Calculated properties

Within DFT-r2SCAN, O2Sc5 in C2/m is found to have a mass that the first step takes up as Ni of 27.9 %. Within r2SCAN+U, NbO4V in P21/c is found to have a volume of 11.1 Å³ per atom. Within DFT-r2SCAN, B6Mg3Ni20 in Fm-3m (remark: metallic, and in good metals electrons carry most of the heat) is found to have a bulk over shear modulus of 2.23, a longitudinal sound speed of 6.71 km/s, a transverse sound speed of 3.56 km/s, a mean sound speed of 3.97 km/s, a Debye temperature of 551 K and a minimum lattice thermal conductivity of 1.7 W/(m K). Ni8P2Si in Immm was studied in DFT-r2SCAN, where its resistivity times mean free path along worst axis equals 20.9 ×10⁻¹⁶ Ω m².